Simulation summary

At the r²SCAN+rVV10 level, orthorhombic Tl₂TcOF₅ (space group Fmm2) shows a sizes of spin moments (with spin-orbit coupling, Tc) of 0.93 μB and a net spin moment (with spin-orbit coupling) of 1.99 μB per formula unit.
According to r²SCAN+U, tetragonal CaPuV₂O₈ (space group I4̄m2) has a sizes of spin moments (with spin-orbit coupling, Pu) of 3.41 μB and a net spin moment (with spin-orbit coupling) of 3.84 μB per formula unit.
According to DFT (r2SCAN), tetragonal Pt₂NiGa (space group I4/mmm) has a sizes of spin moments (with spin-orbit coupling, Ni) of 0.84 μB.
According to DFT (r2SCAN), orthorhombic NiIrGe (space group Pnma) has a sizes of spin moments (with spin-orbit coupling, Ni) of 0.23 μB and a net spin moment (with spin-orbit coupling) of 0.29 μB per formula unit.
According to r²SCAN+U, monoclinic Tl₃PuCl₆ (space group P2₁/c) has a sizes of spin moments (with spin-orbit coupling, Pu) of 4.55 μB and a net spin moment (with spin-orbit coupling) of 4.85 μB per formula unit.
According to DFT (r2SCAN), AlAmTaO5 (space group C2/c) has a sizes of spin moments (with spin-orbit coupling, Am) of 5.87 μB.
At the DFT (r2SCAN) level, cubic NbNi₄Pt (space group F4̄3m) shows a sizes of spin moments (with spin-orbit coupling, Ni) of 0.31 μB and a net spin moment (with spin-orbit coupling) of 1.02 μB per formula unit.
At the DFT (r2SCAN) level, Y5UN6 (space group C2/m) shows a sizes of spin moments (with spin-orbit coupling, U) of 0.79 μB and a net spin moment (with spin-orbit coupling) of 0.90 μB per formula unit.
According to r²SCAN+U, monoclinic Tl₂HgNpCl₈ (space group P2/m) has a sizes of spin moments (with spin-orbit coupling, Np) of 2.74 μB and a net spin moment (with spin-orbit coupling) of 2.87 μB per formula unit.
According to DFT (r2SCAN), trigonal TlCuIO₆ (space group P312) has a sizes of spin moments (with spin-orbit coupling, Cu) of 0.75 μB and a net spin moment (with spin-orbit coupling) of 1.14 μB per formula unit.
At the DFT (r2SCAN) level, tetragonal Bi₂PuO₄Cl (space group P4/mmm) shows a sizes of spin moments (with spin-orbit coupling, Pu) of 4.08 μB and a net spin moment (with spin-orbit coupling) of 4.54 μB per formula unit.
At the DFT (r2SCAN) level, Zr5MnBi3 (space group P-62m) shows a sizes of spin moments (with spin-orbit coupling, Mn) of 3.33 μB.
According to DFT (r2SCAN), tetragonal AcCoPH (space group P4/nmm) has a sizes of spin moments (with spin-orbit coupling, Co) of 0.77 μB and a net spin moment (with spin-orbit coupling) of 0.70 μB per formula unit.
According to r²SCAN+rVV10, orthorhombic Yb₂Se₃ (space group Fddd) has a sizes of spin moments (with spin-orbit coupling, Yb) of 0.56 μB.
At the r²SCAN+rVV10 level, monoclinic K₂Au₂PaTe₄ (space group C2/m) shows a sizes of spin moments (with spin-orbit coupling, Pa) of 0.94 μB.
At the DFT (r2SCAN) level, hexagonal Mg₁₄MnSb (space group P6̄m2) shows a sizes of spin moments (with spin-orbit coupling, Mn) of 4.21 μB.